First-principles data

r²SCAN+U+rVV10 run on CeCoCl6 in #2 finished: electron effective mass mn* (density of states) = 34 m0, effective density of states at the conduction band edge at 300 K = 5e+21 cm^-3, energy offset of the next same-spin conduction band = 0.05 eV, hole mass = 4.3 m0, in-plane hole effective mass m*h,∥ = 3.5 m0, density of states effective mass of holes = 8.7 m0
r²SCAN+rVV10 run on Tl3Ho3PaS8 in #166 finished: electron effective mass mn* (density of states) = 3.3 m0, effective density of states at the conduction band edge at 300 K = 1.5e+20 cm^-3, energy offset of the next same-spin conduction band = 0.02 eV, hole mass = 42 m0, density of states effective mass of holes = 13 m0, hole effective density of states (Nv) at 300 K = 1.1e+21 cm^-3
r2SCAN run on Li4BeF6 in #9 finished: electron effective mass mn* (density of states) = 0.78 m0, effective density of states at the conduction band edge at 300 K = 1.7e+19 cm^-3, energy distance from the lowest conduction band to the next = 1.43 eV, hole mass = 12 m0, density of states effective mass of holes = 15 m0, hole effective density of states (Nv) at 300 K = 1.4e+21 cm^-3
r²SCAN+rVV10 run on BaAgPuSe3 in #63 finished: electron effective mass mn* (density of states) = 5.4 m0, effective density of states at the conduction band edge at 300 K = 3.2e+20 cm^-3, energy offset of the next same-spin conduction band = 0.00 eV, ΔE from CBM to opposite-spin CBM = 0.78 eV, hole mass = 0.89 m0, density of states effective mass of holes = 0.60 m0
r2SCAN run on Rb3AcTa2O8 in P-3m1 finished: electron effective mass mn* (density of states) = 0.50 m0, effective density of states at the conduction band edge at 300 K = 8.8e+18 cm^-3, energy distance from the lowest conduction band to the next = 0.73 eV, hole mass = 8.2 m0, density of states effective mass of holes = 13 m0, hole effective density of states (Nv) at 300 K = 1.2e+21 cm^-3
r²SCAN+U run on Cs3BaMn2F9 in #164 finished: electron effective mass mn* (density of states) = 0.46 m0, effective density of states at the conduction band edge at 300 K = 7.9e+18 cm^-3, energy offset of the next same-spin conduction band = 0.98 eV, density of states effective mass of holes = 26 m0, hole effective density of states (Nv) at 300 K = 3.4e+21 cm^-3, energy separation to the next valence band of the same spin = 0.00 eV
r2SCAN run on Ca2TiO4 in #62 finished: electron effective mass mn* (density of states) = 1.1 m0, effective density of states at the conduction band edge at 300 K = 3e+19 cm^-3, energy distance from the lowest conduction band to the next = 0.20 eV, hole mass = 3.6 m0, density of states effective mass of holes = 6.1 m0, hole effective density of states (Nv) at 300 K = 3.8e+20 cm^-3
r2SCAN run on LiBiCu2O4 in #129 finished: electron effective mass mn* (density of states) = 3.7 m0, effective density of states at the conduction band edge at 300 K = 1.8e+20 cm^-3, energy offset of the next same-spin conduction band = 0.55 eV, hole mass = 1.9 m0, density of states effective mass of holes = 4.4 m0, hole effective density of states (Nv) at 300 K = 2.3e+20 cm^-3
r2SCAN run on Ca3MgU2N6 in C2/m finished: electron effective mass mn* (density of states) = 1.3 m0, effective density of states at the conduction band edge at 300 K = 3.6e+19 cm^-3, energy offset of the next same-spin conduction band = 0.15 eV, density of states effective mass of holes = 19 m0, hole effective density of states (Nv) at 300 K = 2.1e+21 cm^-3, energy separation to the next valence band of the same spin = 0.09 eV
r²SCAN+U+rVV10 run on KTl2CrBr6 in #148 finished: electron effective mass mn* (density of states) = 2.4 m0, effective density of states at the conduction band edge at 300 K = 9.6e+19 cm^-3, energy offset of the next same-spin conduction band = 0.12 eV, ΔE from CBM to opposite-spin CBM = 1.49 eV, hole mass = 1.6 m0, density of states effective mass of holes = 0.98 m0
r²SCAN+rVV10 run on Rb4(O2)Br3 in C2/c finished: electron effective mass mn* (density of states) = 16 m0, effective density of states at the conduction band edge at 300 K = 1.6e+21 cm^-3, energy offset of the next same-spin conduction band = 0.00 eV, ΔE from CBM to opposite-spin CBM = 2.07 eV, density of states effective mass of holes = 11 m0, hole effective density of states (Nv) at 300 K = 9.6e+20 cm^-3
r²SCAN+rVV10 run on C14H14BrNO5 in #4 finished: electron effective mass mn* (density of states) = 12 m0, effective density of states at the conduction band edge at 300 K = 1e+21 cm^-3, energy distance from the lowest conduction band to the next = 0.01 eV, hole mass = 3.3 m0, density of states effective mass of holes = 6.0 m0, hole effective density of states (Nv) at 300 K = 3.7e+20 cm^-3
r²SCAN+rVV10 run on C6H4IN3 in #14 finished: electron effective mass mn* (density of states) = 2.4 m0, effective density of states at the conduction band edge at 300 K = 9.3e+19 cm^-3, energy distance from the lowest conduction band to the next = 0.03 eV, hole mass = 4.6 m0, density of states effective mass of holes = 7.1 m0, hole effective density of states (Nv) at 300 K = 4.7e+20 cm^-3
r²SCAN+rVV10 run on (NH4)2HAsO4 in #14 finished: electron effective mass mn* (density of states) = 0.51 m0, effective density of states at the conduction band edge at 300 K = 9e+18 cm^-3, energy distance from the lowest conduction band to the next = 1.19 eV, hole mass = 21 m0, density of states effective mass of holes = 16 m0, hole effective density of states (Nv) at 300 K = 1.6e+21 cm^-3
r2SCAN run on BaCaLaBiO6 in P-1 finished: electron effective mass mn* (density of states) = 0.67 m0, effective density of states at the conduction band edge at 300 K = 1.4e+19 cm^-3, energy distance from the lowest conduction band to the next = 0.08 eV, hole mass = 2.6 m0, density of states effective mass of holes = 3.4 m0, hole effective density of states (Nv) at 300 K = 1.6e+20 cm^-3
r2SCAN run on SrSbO2I in Cmcm finished: electron effective mass mn* (density of states) = 1.1 m0, effective density of states at the conduction band edge at 300 K = 2.8e+19 cm^-3, energy distance from the lowest conduction band to the next = 0.37 eV, hole mass = 1.8 m0, density of states effective mass of holes = 2.9 m0, hole effective density of states (Nv) at 300 K = 1.3e+20 cm^-3
r²SCAN+rVV10 run on Ca3BrCl5 in #65 finished: electron effective mass mn* (density of states) = 0.93 m0, effective density of states at the conduction band edge at 300 K = 2.2e+19 cm^-3, energy distance from the lowest conduction band to the next = 0.08 eV, hole mass = 5.0 m0, density of states effective mass of holes = 3.4 m0, hole effective density of states (Nv) at 300 K = 1.5e+20 cm^-3
r²SCAN+rVV10 run on C6H6S6 in P21/c finished: electron effective mass mn* (density of states) = 3.4 m0, effective density of states at the conduction band edge at 300 K = 1.5e+20 cm^-3, energy distance from the lowest conduction band to the next = 0.00 eV, hole mass = 5.1 m0, density of states effective mass of holes = 7.5 m0, hole effective density of states (Nv) at 300 K = 5.1e+20 cm^-3
r²SCAN+rVV10 run on Cs2KZrCl6 in #225 finished: electron effective mass mn* (density of states) = 2.4 m0, effective density of states at the conduction band edge at 300 K = 9.5e+19 cm^-3, energy offset of the next same-spin conduction band = 0.00 eV, ΔE from CBM to opposite-spin CBM = 0.37 eV, hole mass = 9.8 m0, density of states effective mass of holes = 10 m0
r²SCAN+U run on BaCr(AsO4)2 in #12 finished: electron effective mass mn* (density of states) = 5.9 m0, effective density of states at the conduction band edge at 300 K = 3.6e+20 cm^-3, energy offset of the next same-spin conduction band = 1.89 eV, hole mass = 7.6 m0, density of states effective mass of holes = 5.9 m0, hole effective density of states (Nv) at 300 K = 3.6e+20 cm^-3
r2SCAN run on Ba3Y2O6 in #55 finished: electron effective mass mn* (density of states) = 0.92 m0, effective density of states at the conduction band edge at 300 K = 2.2e+19 cm^-3, energy distance from the lowest conduction band to the next = 0.00 eV, hole mass = 3.1 m0, density of states effective mass of holes = 4.2 m0, hole effective density of states (Nv) at 300 K = 2.2e+20 cm^-3
r2SCAN run on InF3 (indium fluoride) in #221 finished: electron effective mass mn* (density of states) = 0.44 m0, effective density of states at the conduction band edge at 300 K = 7.2e+18 cm^-3, hole mass = 3.3 m0, density of states effective mass of holes = 21 m0, hole effective density of states (Nv) at 300 K = 2.5e+21 cm^-3, VB1–VB2 splitting = 0.00 eV
r2SCAN run on Li2BaMg(PO4)2 in #147 finished: electron effective mass mn* (density of states) = 0.50 m0, effective density of states at the conduction band edge at 300 K = 8.7e+18 cm^-3, energy distance from the lowest conduction band to the next = 1.28 eV, hole mass = 4.5 m0, density of states effective mass of holes = 9.3 m0, hole effective density of states (Nv) at 300 K = 7.1e+20 cm^-3
r²SCAN+rVV10 run on C16H28O2S2Si4 in #2 finished: electron effective mass mn* (density of states) = 12 m0, effective density of states at the conduction band edge at 300 K = 1.1e+21 cm^-3, energy distance from the lowest conduction band to the next = 0.07 eV, hole mass = 10 m0, density of states effective mass of holes = 8.1 m0, hole effective density of states (Nv) at 300 K = 5.8e+20 cm^-3